DFT (r2SCAN) run on theta-aluminium oxide in #12, pair made of a nitrogen-for-oxygen substitution and an oxygen vacancy defect (N_O–Vac_O) finished: metastable transition level above valence band (+1/0) = 3.12 eV, metastable transition level above valence band (0/-1) = 3.06 eV
DFT (r2SCAN) run on m-zirconium oxide, strontium-for-zirconium substitution (Sr_Zr) finished: metastable transition level above valence band (-1/-2) = 0.42 eV